DFT results

According to PBEsol, SrNi₆ in P3̄1m has a ρ of 6.75 g/cm³ and an electronic DOS g(EF) of 1.57 per eV per atom. At the r2SCAN+rVV10 level, Rb₂MgTi₅O₁₂ in Imm2 shows a ρ of 3.79 g/cm³, a decomposition energy (negative if stable) of 14 meV per atom and a cohesive energy of 6.29 eV atom⁻¹. According to r2SCAN, Li₆BN₂H₃ in I4/mmm has a ρ of 1.16 g/cm³ and a cohesive energy of 3.32 eV atom⁻¹. According to r2SCAN+rVV10, ScCr₃Se₄S₂ in C2/m has a ρ of 4.81 g/cm³ and a cohesive energy of 4.37 eV atom⁻¹. According to PBE, PuMg₂Si₂ in I4/mmm has a ρ of 5.70 g/cm³, a decomposition energy (negative if stable) of 48 meV per atom, a cohesive energy of 3.35 eV atom⁻¹ and an electronic DOS g(EF) of 1.68 per eV per atom. According to r2SCAN, Li2IrAl in F-43m has a ρ of 7.38 g/cm³, a decomposition energy (negative if stable) of 35 meV per atom, a cohesive energy of 3.96 eV atom⁻¹ and an electronic DOS g(EF) of 0.27 per eV per atom. According to r2SCAN, LiAlF₄ in Cmc2₁ has a ρ of 2.81 g/cm³ and a cohesive energy of 5.05 eV atom⁻¹. According to r2SCAN+U, LiFeF₄ in Cmmm has a ρ of 3.55 g/cm³ and a decomposition energy (negative if stable) of 19 meV per atom. According to r2SCAN, LuYO₂Cl₂ in P4mm has a ρ of 6.14 g/cm³, a decomposition energy (negative if stable) of 45 meV per atom and a cohesive energy of 6.16 eV atom⁻¹. According to r2SCAN+rVV10, WTe2Br in Pmmn has a ρ of 8.23 g/cm³, a decomposition energy (negative if stable) of 196 meV per atom, a cohesive energy of 3.78 eV atom⁻¹ and an electronic DOS g(EF) of 0.55 per eV per atom. According to r2SCAN, RbPd4Ge3 in P4/mmm has a ρ of 7.21 g/cm³, a cohesive energy of 3.95 eV atom⁻¹ and an electronic DOS g(EF) of 0.379 per eV per atom. At the r2SCAN level, RhCu₂ in P3̄m1 shows a ρ of 10.25 g/cm³, a decomposition energy (negative if stable) of 43 meV per atom, a cohesive energy of 4.37 eV atom⁻¹ and an electronic DOS g(EF) of 0.66 per eV per atom. At the r2SCAN+U level, Co₄Cr₁₆O₃₉ in Pmm2 shows a ρ of 5.00 g/cm³, a decomposition energy (negative if stable) of 67 meV per atom and an electronic DOS g(EF) of 0.18 per eV per atom. According to r2SCAN, LiAuF₆ in R3̄ has a ρ of 5.44 g/cm³, a decomposition energy (negative if stable) of -121 meV per atom and a cohesive energy of 2.92 eV atom⁻¹. At the r2SCAN level, Li₂SiO₃ in C2/c shows a ρ of 3.43 g/cm³, a decomposition energy (negative if stable) of 168 meV per atom and a cohesive energy of 5.29 eV atom⁻¹. When Li2SiO3 (Cmc21) is measured, the density is 2530 kg/m³, or 2.53 g/cm³ (298 K, theoretical density). At the r2SCAN level, RbB₂O₃F in P3̄ shows a ρ of 3.24 g/cm³ and a cohesive energy of 5.91 eV atom⁻¹.